Simulation summary

[r2SCAN + spin-orbit coupling] beta-silver(I) telluride, free carriers (electrons) (remark: The undoped crystal's own electrons and holes change the coefficient by 10 μV/K or more up to 10¹⁹ per cm³ at 300 K, up to 10¹⁹ at 600 K and up to 10²⁰ at 900 K, and the second set's often at heavier doping and lower temperature too. Those values, of which some even have their sign reversed, hang on the overlap, and on giving electrons and holes the same relaxation time. r2SCAN can close a real gap. HSE06 gives these bands a gap of 0.03 eV): Seebeck coefficient at 300 K (doping 1e+18 per cm³) = -2 μV/K, Seebeck coefficient at 300 K (doping 1e+19 per cm³) = -32 μV/K, Seebeck coefficient at 300 K (doping 1e+20 per cm³) = -23 μV/K
[HSE06 + spin-orbit coupling] Ba3Te2Se in P-3m1, holes: Seebeck coefficient at 300 K (doping 1e+18 per cm³) = 430 μV/K, Seebeck coefficient at 300 K (doping 1e+19 per cm³) = 244 μV/K, Seebeck coefficient at 300 K (doping 1e+20 per cm³) = 113 μV/K, Seebeck coefficient at 300 K (doping 1e+21 per cm³) = 35 μV/K
[HSE06 + spin-orbit coupling] hexagonal Ga₅O₇(OH) in P6₃mc, hole carriers: Seebeck coefficient at 300 K (doping 1e+18 per cm³) = 733 μV/K, Seebeck coefficient at 300 K (doping 1e+19 per cm³) = 534 μV/K, Seebeck coefficient at 300 K (doping 1e+20 per cm³) = 337 μV/K, Seebeck coefficient at 300 K (doping 1e+21 per cm³) = 150 μV/K
[r2SCAN + spin-orbit coupling] tetragonal Ag₂InBS₄ in I4̄, hole carriers: Seebeck coefficient at 300 K (doping 1e+18 per cm³) = 593 μV/K, Seebeck coefficient at 300 K (doping 1e+19 per cm³) = 396 μV/K, Seebeck coefficient at 300 K (doping 1e+20 per cm³) = 212 μV/K, Seebeck coefficient at 300 K (doping 1e+21 per cm³) = 87 μV/K
[HSE06 + spin-orbit coupling] monoclinic titanium pyroarsenate in C2/c, free carriers (electrons): Seebeck coefficient at 300 K (doping 1e+18 per cm³) = -577 μV/K, Seebeck coefficient at 300 K (doping 1e+19 per cm³) = -382 μV/K, Seebeck coefficient at 300 K (doping 1e+20 per cm³) = -208 μV/K, Seebeck coefficient at 300 K (doping 1e+21 per cm³) = -85 μV/K
[HSE06 + spin-orbit coupling] La2SnO5 in Pnma, electrons: Seebeck coefficient at 300 K (doping 1e+18 per cm³) = -391 μV/K, Seebeck coefficient at 300 K (doping 1e+19 per cm³) = -202 μV/K, Seebeck coefficient at 300 K (doping 1e+20 per cm³) = -63 μV/K
[r2SCAN + spin-orbit coupling] triclinic C₃H₁₂NNaO₈P₂ in P1̄, hole carriers (remark: The holes are so heavy that they may hop rather than move in bands, which the calculation assumes): Seebeck coefficient at 300 K (doping 1e+18 per cm³) = 711 μV/K, Seebeck coefficient at 300 K (doping 1e+19 per cm³) = 512 μV/K, Seebeck coefficient at 300 K (doping 1e+20 per cm³) = 313 μV/K, Seebeck coefficient at 300 K (doping 1e+21 per cm³) = 105 μV/K
[HSE06 + spin-orbit coupling] β-MoO3 in P21/c, holes: Seebeck coefficient at 300 K (doping 1e+18 per cm³) = 751 μV/K, Seebeck coefficient at 300 K (doping 1e+19 per cm³) = 553 μV/K, Seebeck coefficient at 300 K (doping 1e+20 per cm³) = 356 μV/K, Seebeck coefficient at 300 K (doping 1e+21 per cm³) = 165 μV/K
[r2SCAN + spin-orbit coupling] tetragonal silver copper sulfide (Ag₃CuS₂) in I4₁/a, hole carriers (remark: The undoped crystal's own electrons and holes change the coefficient by 10 μV/K or more up to 10¹⁸ per cm³ at 900 K, and the second set's often at heavier doping and lower temperature too. Those values hang on the gap, and on giving electrons and holes the same relaxation time. r2SCAN usually makes a gap too narrow. HSE06 gives these bands a gap of 1.94 eV): Seebeck coefficient at 300 K (doping 1e+18 per cm³) = 706 μV/K, Seebeck coefficient at 300 K (doping 1e+19 per cm³) = 507 μV/K, Seebeck coefficient at 300 K (doping 1e+20 per cm³) = 309 μV/K, Seebeck coefficient at 300 K (doping 1e+21 per cm³) = 112 μV/K
[HSE06 + spin-orbit coupling] double perovskite barium indium tantalate, hole carriers: Seebeck coefficient at 300 K (doping 1e+18 per cm³) = 750 μV/K, Seebeck coefficient at 300 K (doping 1e+19 per cm³) = 552 μV/K, Seebeck coefficient at 300 K (doping 1e+20 per cm³) = 355 μV/K, Seebeck coefficient at 300 K (doping 1e+21 per cm³) = 172 μV/K
[HSE06 + spin-orbit coupling] alpha-beryllium sulphate, hole carriers (remark: The holes are so heavy that they may hop rather than move in bands, which the calculation assumes): Seebeck coefficient at 300 K (doping 1e+18 per cm³) = 847 μV/K, Seebeck coefficient at 300 K (doping 1e+19 per cm³) = 649 μV/K, Seebeck coefficient at 300 K (doping 1e+20 per cm³) = 451 μV/K, Seebeck coefficient at 300 K (doping 1e+21 per cm³) = 255 μV/K
[HSE06 + spin-orbit coupling] monoclinic palladium tin selenide (PdSnSe₃) in C2/m, free carriers (electrons): Seebeck coefficient at 300 K (doping 1e+18 per cm³) = -435 μV/K, Seebeck coefficient at 300 K (doping 1e+19 per cm³) = -243 μV/K, Seebeck coefficient at 300 K (doping 1e+20 per cm³) = -88 μV/K, Seebeck coefficient at 300 K (doping 1e+21 per cm³) = -38 μV/K